Simulation summary

We ran vdW-DF3-opt2 on the orthorhombic AuSnSb2(100) surface (Cmmm) (t_film = 11.8 Å) (remark: doubtful: it includes the strain energy of another functional's geometry) and found that its surface energy σ is 0.40 J m-2.

When monoclinic Na3Mn2PuSe6 (C2/m) is calculated with HSE06, the theoretical electronic band gap is 0.00 eV.

When Fe3MnSi4 (R3) is calculated with PET-OMat-S (machine-learned potential), the c44 is 129.8 GPa, the ν_VRH is 0.232, the longitudinal wave velocity of the polycrystalline aggregate is 7.967 km s⁻¹, the polycrystalline transverse sound velocity is 4.706 km s⁻¹ and the Debye temperature (elastic) is 696.2 K.

When orthorhombic Ca2Pd4SiGeAs2 (Amm2) is calculated with r²SCAN, the lowest ω_opt(Γ) (< 0 if imaginary) is 77.32 cm-1.

We ran HSE06 on Ti_Zr–Ca_Zr in monoclinic ZrO2 (remark: the host may rearrange around Ca_Zr–Ti_Zr(+1); a lower state of Ca_Zr–Ti_Zr(+1) may be missing; the host may rearrange around Ca_Zr–Ti_Zr(0)) and found that its charge-state transition level (+1/0) referenced to the VBM is 0.75 eV and its charge-state transition level (+1/0) under the CBM is 4.46 eV.

When monoclinic Cu2Ru2O5 (C2) is calculated with r²SCAN, the crystal density is 7.13 g/cm³, the decomposition energy ΔEd (compound minus competing phases) is 68 meV/atom, the E_coh is 4.74 eV per atom and the total DOS at the Fermi energy is 0.24 per eV per atom.

When orthorhombic Ta3TiSi4 (Cmc21) is calculated with HSE12s+SOC, the volume per atom is 14.9 Å³/atom.

We ran r2SCAN+U on tetragonal Na2PbCoO4 (I-4) and found that its in-plane (ab) hole effective mass is 2.2 m₀ and its effective hole mass along the crystallographic c axis is 27 m₀.

We ran r2SCAN+rVV10 on the ThO2(111) (Fm-3m)/Si3N4(0001) (P63/m) interface and found that its work of separation is 2.77 J m-2, its shortest nearest-neighbor distance across the interface is 1.68 angstrom and its interface dipole barrier is -2.05 eV.

We ran r²SCAN on cubic HfFeRuGe (F-43m) (at T = 300 K) and found that its frequency at 50% cumulative lattice thermal conductivity for 100 nm grains is 105 cm-1 and its frequency at 90% cumulative lattice thermal conductivity for 100 nm grains is 210 cm-1.

When the (107) surface of In8Ga3AlAs12 (I-4) is calculated with r²SCAN, the surface energy σ is 0.69 J m-2.

We ran r²SCAN on the (011) surface of BeGeAsP (I212121) (ending in half a plane of As over Be, from the bulk band edges) and found that its surface electron affinity (EA) is 3.77 eV.

When rhombohedral NiIr4 (R-3m) is calculated with r²SCAN, the magnetic moment per atom is 0.17 μB per atom.

When the Ni(111) (Fm-3m)/Mg4Ta2O9(0001) (P-3c1) interface is calculated with r2SCAN+rVV10 (remark: this method failed a lab check: work of separation), the work of separation is 0.85 J m-2.

We ran HSE06 on Ba2GaTaO6 (P63mc) and found that its theoretical electronic band gap is 5.38 eV.

We ran r²SCAN on the Ga2AsSb(001)/ZrPt3 interface and found that its interfacial energy is 0.75 J m-2.

When the LiF(100) (Fm-3m)/LiH(100) (Fm-3m) interface is calculated with r2SCAN+rVV10, the work of separation is 0.898 J m-2, the shortest nearest-neighbor distance across the interface is 2.00 angstrom and the interface dipole barrier is -0.846 eV.

When Sc2ZrTiP4 (P2/m) is calculated with r²SCAN, the maximum ρλ over the transport axes is 15.5 ×10⁻¹⁶ Ω m².

We ran phonons at Γ and the response to a field (r2SCAN+U) on monoclinic Zn2WO4 (C2/c) and found that its static relative permittivity supplied to AMSET is 19.6 and its effective polar optical phonon energy ħω_po is 42 meV.

We ran r2SCAN+rVV10 on the YSi2(101) (I41/amd)/CoSi2(111) (Fm-3m) interface, fit 4 and found that its work of separation is 2.22 J m-2, its shortest nearest-neighbor distance across the interface is 2.18 angstrom and its contact potential Vc is -1.57 eV.

When monoclinic Rb3CePr2S6 (C2/m) is calculated with r2SCAN+rVV10, the effective electron mass in the b direction is 0.65 m₀, the me* along a is 0.65 m₀ and the effective mass of electrons along the ab-plane normal is 0.74 m₀.

When a v_Ag[0] center in triclinic BaAg2CuV2O8 (P-1) (2i site at (0.29, 0.59, 0.09), Ag-rich conditions) is calculated with r²SCAN, the unrelaxed defect formation energy is 1.23 eV and the ΔM_net is 1 Bohr magnetons.

We ran r2SCAN+rVV10 on orthorhombic Ba2CeZnSe5 (Cmc21) and found that its closest Zn–Se contact distance is 2.38 angstrom, its closest Ce–Se contact distance is 2.77 angstrom and its closest Ba–Se contact distance is 3.18 angstrom.

When tetragonal CuInSiTe4 (I-4) is calculated with PBEsol+D3(BJ) (remark: without LO-TO splitting), the ω_max(Γ) is 355 cm-1.

When orthorhombic AgCrZrSe4 (Imma) is calculated with r²SCAN, the enthalpy of formation is -0.99 eV per atom.

When Mg2Pt2Zn3 (C2/m) is calculated with r²SCAN (remark: metallic, and in good metals electrons carry most of the heat), the B/G is 2.44, the speed of longitudinal sound waves is 4.30 km s⁻¹, the transverse speed of sound is 2.21 km s⁻¹, the average elastic wave velocity vm is 2.48 km s⁻¹, the Debye temperature θD is 299 K and the minimum lattice thermal conductivity is 0.80 W/(m K).

When Ta5As2P3 (P-6m2) is calculated with HSE06, the mean density of states in a window of roughly ±0.4 eV centred on EF is 0.116 states/eV per atom.

When tetragonal ordered In0.75Al0.25P (P-4m2) is calculated with r²SCAN, the lowest ω_opt(Γ) (< 0 if imaginary) is 63.54 cm-1, the average lattice thermal conductivity at 300 K is 32.73 W/(m K), the κ_lat ⊥ c at 300 K is 36.15 W/(m K), the κph ∥ c at 300 K is 25.87 W/(m K) and the mean phonon thermal conductivity κph at 300 K, excluding phonon-isotope scattering is 32.84 W/(m K).

We ran r2SCAN and r2SCAN+rVV10 on monoclinic Tl2Au2P2Se6 (C2/m) and found that its static k value is 17.0.

We ran r²SCAN on trigonal LiBa3Tc2O9 (P-3m1) and found that its magnetic moment per atom is 0.00 μB per atom.

We ran LDA on tetragonal InSb2O4Br (P4/mmm) and found that its Debye temperature (elastic) is 350.5 K.

When orthorhombic CsY2CuS4 (Cmcm) is calculated with r2SCAN+rVV10, the bulk modulus B is 61 GPa.